Compound & Symmetry & Theory & Calculated band gap [eV] \\
\hline
Al3PS3 & Pc, no. 7 & hybrid DFT (HSE06) & 3.00 \\
ScAu2 & I4/mmm, no. 139 & DFT (r2SCAN) & 0.00 \\
Tl2SbF5 & P4mm, no. 99 & G0W0 with spin-orbit coupling & 6.11 \\
Ag3ScF12 & R-3, no. 148 & r²SCAN+rVV10 & 1.33 \\
LaBeSi & P-6m2, no. 187 & DFT (PBE) & 0.00 \\
BeAs2 & I41/amd, no. 141 & hybrid DFT (HSE06) & 0.21 \\
MnOsF6 & R-3, no. 148 & DFT (r2SCAN) & 0.33 \\
CaPdHg2 & Fm-3m, no. 225 & DFT (r2SCAN) & 0.00 \\